Calculated properties

formula & symmetry & functional & remark & result \\
\hline
rhombohedral ordered Rb₀.₅Li₀.₅Br & R3̄m, No. 166 & r2SCAN0+SOC & - & unit-cell volume (hexagonal axes) 355.5 Å³; number of atoms in the cell 12; volume per atom 29.63 Å³ \\
Cm2(C2O4)3·6H2O & P-1 & r2SCAN+rVV10 & - & unit-cell volume (38 atoms) 377.7 Å³ \\
monoclinic CdHgSeTe & Pm, No. 6 & DFT-r2SCAN & - & unit-cell volume 258.3 Å³; number of formula units Z 2; volume per atom 32.28 Å³ \\
orthorhombic CuFr₄Br₃ & Cmmm, No. 65 & PET-MAD-S 1.6+D3(BJ) (machine-learned potential) & doubtful: it relaxed to a cell whose proportions differ from the given one's by over 8% & unit-cell volume (16 atoms) 761.3 Å³ \\